r²SCAN+rVV10 gives the BiCuS$_{2}$ (001) (Pnma)/Ag$_{2}$GeS$_{3}$ (010) (Cmc2$_{1}$) interface a work of separation of 0.740 J/m², a shortest distance across of 2.28 Å and an interface dipole of -0.361 eV.
r²SCAN+rVV10 predicts that BaLaTe$_{2}$ (P6$_{3}$/mmc, No. 194) has an interband ε2 (3 eV) of 3.3 and an interband ε2 (5 eV) of 7.6.
PET-OMat-S (machine-learned potential) predicts that Pd7Pb (Fm-3m) has a longitudinal speed of sound in a polycrystal of 3.921 km/s, a transverse speed of sound in a polycrystal of 1.656 km/s and an elastic Debye temperature of 219.8 K.
HSE06 predicts that F 1s core-level photoemission in CaF$_{2}$ (Fm$\bar{3}$m, No. 225) has a binding energy from the valence band top of 679.07 eV.
r²SCAN+rVV10 predicts that SbSe$_{2}$SnTe (P2$_{1}$/m, No. 11) has a permittivity at 633 nm (ε1) of 17 and a permittivity at 633 nm (ε2) of 12.
AM05 gives AgCu$_{3}$Ga$_{3}$ (I4mm, No. 107) a calculated band gap of 0.0 eV.
r2SCAN gives AlBaPd (Pbcm, No. 57) a field gradient Vzz (Ba) of -14.4 ×10²¹ V/m², a field gradient's asymmetry (Ba) of 0.06, a quadrupole coupling size (Ba) of 82.1 MHz, a highest NQR line (Ba) of 41.1 MHz, a field gradient Vzz (Pd) of 8.92 ×10²¹ V/m² and a field gradient's asymmetry (Pd) of 0.06.
r2SCAN gives MoTa (Pm$\bar{3}$m, No. 221) a reflectance (450 nm) of 49 %, a reflectance (550 nm) of 50 %, a reflectance (633 nm) of 54 % and a reflectance (650 nm) of 55 %.
r²SCAN with HSE06 band edges predicts that V$_{K}$ in Er$_{3}$K$_{4}$O$_{8}$Sc (R$\bar{3}$m, No. 166) (3a (0, 0, 0)) (remark: further charges may be stable) has a zero phonon line (electron capture at charge 0) of 4.57 eV, a relaxation energy (electron capture at charge 0) of 1.14 eV, a mean phonon energy (electron capture at charge 0) of 48 meV, a lower bound on the Huang Rhys factor (electron capture at charge 0) of 23.6, a classical barrier to nonradiative capture (electron capture at charge 0) of 2.59 eV and an emission peak if radiative (electron capture at charge 0) of 3.43 eV.
r2SCAN gives F$_{6}$GaInRb$_{2}$ (R$\bar{3}$, No. 148) a field gradient Vzz (Rb) of 0.99 ×10²¹ V/m², a field gradient's asymmetry (Rb) of 0.00, a quadrupole coupling size (Rb) of 3.18 MHz, a highest NQR line (Rb) of 1.59 MHz, a field gradient Vzz (In) of 1.18 ×10²¹ V/m² and a field gradient's asymmetry (In) of 0.00.
r2SCAN gives Ge$_{2}$Ir$_{2}$Sr(103) surface (I4/mmm, No. 139) (terminated by Ir over Ge) a work function of 3.9 eV.
r²SCAN+U predicts that AsMnO$_{6}$Rh (P$\bar{3}$1c, No. 163) has a magnetic moment of 0.3 μB/atom.